{"formula": "Co5InAl4", "sg": "P4/mmm", "xc": "r²SCAN", "volume of the conventional unit cell [Å³]": 119.6, "number of formula units Z": 1}
{"formula": "AgAuSe (silver gold selenide)", "sg": "P2₁/m, no. 11", "xc": "r²SCAN", "volume of the conventional unit cell [Å³]": 134.7, "number of atoms in the cell": 6}
{"formula": "white tin (elemental tin)", "xc": "DFT-LDA", "volume of the conventional unit cell [Å³]": 104.2, "number of atoms in the cell": 4}
{"formula": "MoNiZn intermetallic", "sg": "F-43m, no. 216", "xc": "r²SCAN", "volume of the conventional unit cell [Å³]": 173.8, "number of atoms in the cell": 12}